Computed values

Zn₅MnPt₆ [Immm] by HSE (remark: not the ground state) -> total spin moment 4.63 μB per formula unit
Mn₄CuC₂As [P6̄m2] by GGA-PBEsol (remark: another spin order may be lower) -> total spin moment 7.82 μB per formula unit
MnI2 [P-3m1] by r²SCANh (remark: in its own antiferromagnetic order) -> total spin moment 0.00 μB per formula unit
shandite Co₃InSnS₂ by r²SCAN+rVV10 -> total spin moment 0.00 μB per formula unit